Within HSE, KWSbO6 (space group #74) is found to have a calculated E_g of 4.32 eV.

In the lab, BaO (Fm-3m) at ambient pressure shows a band gap of 4.2 eV (single crystal). rock-salt BaO (space group Fm-3m) (at 1.5 GPa) was studied in GW (G₀W₀@PBEsol), where its calculated E_g equals 3.15 eV.

Within r²SCAN, MnVO2 (space group R-3m) is found to have a calculated E_g of 1.13 eV.

Heusler ScPd2Al (space group Fm-3m) (on the lattice of ScPd2Ga) was studied in AM05, where its calculated E_g equals 0.00 eV.

Within r²SCAN+U, CoCr2O7 (space group #167) is found to have a calculated E_g of 1.74 eV.

calcite CaCO3 was studied in PBEsol+D3(BJ), where its calculated E_g equals 5.02 eV.

Within GW (G₀W₀@PBE), InGaAl2N4 (space group #82) is found to have a calculated E_g of 3.28 eV.

Within GW (G₀W₀@r²SCAN), BeRh2O4 (space group #62) is found to have a calculated E_g of 2.14 eV.